DFT results

CeNb₅Ru₄ (P4/m) by r²SCAN -> conventional cell volume 169.3 Å³, number of formula units Z 1
RbAgAu6S4 (Cm) by PET-OMat-S (machine-learned potential) -> unit cell volume 661.3 Å³, number of formula units Z 2
Cd₂Pt₂O₇ (Fd3̄m) by r²SCAN -> conventional cell volume 1035 Å³, number of formula units Z 8
CaSO4 (Cmcm) by r²SCAN -> cell volume (Z = 4) 330.7 Å³
In₂Ga₆AsPSb₆ (Imm2) by PET-OMAD-S (machine-learned potential) -> volume of the unit cell 896.5 Å³, number of atoms in the cell 32
B2 IrAl by PET-MAD-S 1.6 (machine-learned potential) -> volume of the unit cell 26.94 Å³, number of atoms in the cell 2, volume per atom 13.47 Å³
MgLa₂TiO₆ (C2/m) by MS1 -> volume of the unit cell (Z = 2) 245.3 Å³, volume per atom 12.27 Å³
dihafnium sulfide (Hf₂S) (P3̄m1) by r²SCAN -> unit cell volume 57.53 Å³, number of formula units Z 1
TiZrMoSi₆ (P2) by r²SCAN+SOC -> cell volume V (Z = 1) 131.2 Å³, volume per atom 14.58 Å³
Sc3HfPd4 (R-3m) by SevenNet-0 (machine-learned potential) -> cell volume V (hexagonal axes) 440.9 Å³, number of atoms in the cell 24
Mn₂Pd (C2/m) by r²SCAN -> volume of the conventional unit cell 176.5 Å³, number of atoms in the cell 12, volume per atom 14.71 Å³
BiZnSbO (P4/nmm) by MACE-MPA-0 (machine-learned potential) -> unit cell volume 163.0 Å³, number of formula units Z 2, volume per atom 20.38 Å³
AuCu I by EAM (force field) (remark: doubtful: it relaxed to a cell whose proportions differ from the given one's by over 8%) -> conventional cell volume 28.85 Å³, number of atoms in the cell 2
magnesium scandium sulfide (MgSc₂S₄) (C2/m) by r²SCAN -> unit cell volume 288.4 Å³, number of formula units Z 2, volume per atom 20.60 Å³
GaAl₃N₂As₂ (P3m1) by r²SCAN -> unit cell volume 130.3 Å³, number of formula units Z 1
ZrIr8 (I4/mmm) by GGA-PBEsol -> volume of the unit cell 263.8 Å³, number of formula units Z 2
PtPd₄Au₄ (I4/mmm) by GGA-PBEsol -> unit cell volume (18 atoms) 281.2 Å³
ZnGeSb (P3̄m1) by vdW-DF2 -> volume of the unit cell (Z = 2) 187.5 Å³
ZrCuSb (P6₃/mmc) by r²SCAN -> cell volume 114.8 Å³, number of formula units Z 2
MoRu₄Al₃ (P4/mmm) by HISS -> unit-cell volume 106.5 Å³, number of formula units Z 1
tetragonal strontium stannate by r²SCAN -> unit cell volume (Z = 4) 264.9 Å³, volume per atom 13.25 Å³
CdI2-type vanadium dichloride (P3̄m1) by rev-vdW-DF2 -> unit-cell volume (3 atoms) 61.50 Å³, volume per atom 20.50 Å³
Cs₂RbCeCl₆ (Fm3̄m) by r²SCAN+U -> unit cell volume 1591 Å³, number of atoms in the cell 40
Cs₂RbAsF₆ (Fm3̄m) by GGA-PBEsol -> volume of the unit cell 827.4 Å³, number of atoms in the cell 40